{"compound": "ordered AgSe₀.₂₅S₀.₇₅", "space_group": "Pm", "method": "PET-OMat-S (machine-learned potential)", "ΔEf [eV/atom]": 0.0}
{"compound": "K₂Sn₂S₅ (potassium tin sulfide)", "space_group": "C2/c", "method": "r2SCAN+D3", "ΔEf [eV/atom]": -0.9}
{"compound": "SrCa5Se6", "space_group": "C2/m", "method": "MS-B86bl", "ΔEf [eV/atom]": -2.1}
{"compound": "MgZrAu₂Si₂ (magnesium zirconium gold silicide)", "space_group": "P-6m2", "method": "HSE", "remark": "doubtful: it includes the strain energy of another functional's geometry", "ΔEf [eV/atom]": -0.6}
{"compound": "TeSe₅", "space_group": "C2", "method": "PET-OMAD-S (machine-learned potential)", "ΔEf [eV/atom]": 0.0}
{"compound": "RbTl₂PuBr₆ (rubidium thallium plutonium bromide)", "space_group": "P2₁/c", "method": "r2SCAN+U", "ΔEf [eV/atom]": -1.6}
{"compound": "Cu₄In₄SeS₇", "space_group": "Imm2", "method": "r²SCAN", "ΔEf [eV/atom]": -0.6}
{"compound": "alluaudite-type NaCdIn₂(PO₄)₃", "method": "r²SCAN", "ΔEf [eV/atom]": -2.3}